DFT-r2SCAN gives ordered Sr3.5Ca0.5PdO6 (R32, No. 155) a highest phonon frequency ω_max of 585 cm^-1, a zone-center wavenumber νLO of the highest longitudinal mode of 585 cm^-1, a mean vibrational frequency of 287 cm^-1, a Debye temperature θD from the average phonon frequency of 551 K, a width of the widest forbidden frequency range between phonon bands of 10 cm^-1 and a phonon zero-point energy EZP of 53.4 meV per atom. r2SCAN+rVV10 predicts that amorphous 24Bi2O3-13Al2O3-63TeO2 (mol%) (remark: a learned potential made the glass) has a Cahill-Pohl minimum thermal conductivity at 300 K of 0.55 W/m·K, a Cahill–Pohl κ_min(T → ∞) of 0.57 W/m·K, a longitudinal acoustic velocity of 3.06 km/s and a transverse sound velocity of 1.73 km/s. r2SCAN+rVV10 predicts that Cs2SiSe4 (C2/m, No. 12) (at 300 kelvin) has a cubic anharmonic force as a percentage of the harmonic force at classical thermal displacements of 22, a four-phonon percentage of the total scattering rate of heat-carrying phonons of 10 and a Wigner coherence term as a percentage of total κL of 17. DFT-r2SCAN gives Ga4Ir4Sr3 (I-43m, No. 217) a wavelength at the reflectance minimum of 410 nm and a reflectivity at the dip of 23 %. DFT-HSE06 predicts that MoBrCl3 (P-1, No. 2) has a size of the largest magnetic moment inside any molybdenum atomic sphere of 1.35 μ_B. optB88-vdW gives Ga3AgBa (I4mm, No. 107) (+0.8% (001) biaxial strain) a mean density of states in a window of roughly ±0.2 eV centred on EF of 0.445 states/eV per atom, a strain energy Es of 0.649 meV per atom and an average in-plane normal stress (+ tensile, − compressive) of 0.518 GPa. DFT-r2SCAN predicts that Hf4SiN2 (Cmcm, No. 63) has a real part of the dielectric function at 633 nm of 0.65 and an absorptive part ε2 of the complex permittivity for 633 nm light of 19. r2SCAN+rVV10 gives Rh3HoSi7 (0001) (R-3c, No. 167) a surface energy per unit area of 1.93 J/m^2. r2SCAN with HSE06 band edges gives a Hf antisite on the Sr site in distorted perovskite HfSrS3 (in the growth environment that most promotes this defect) (remark: further charges may be stable) a defect formation energy ΔHD,q (q = +2, EF = EV) of -2.67 eV and a defect formation energy ΔHD,q (q = 0, EF = EV) of 1.90 eV. DFT-HSE06 predicts that KFr4P4 (Cm, No. 8) has a calculated band gap of 0.55 eV. DFT-r2SCAN gives Lu at the Hf position in amorphous Al25Hf12.5O62.5 (site average) (remark: the same calculation in HSE06 failed its lab check; a learned potential made the glass) a (0/-) level relative to the valence band maximum of 0.28 eV. DFT-r2SCAN gives the (11-20) surface of Fe7Al2 (P-3m1) (ending in Fe7Al2 over Fe7Al2) a local magnetic moment of the topmost Fe atoms of 2.83 μ_B.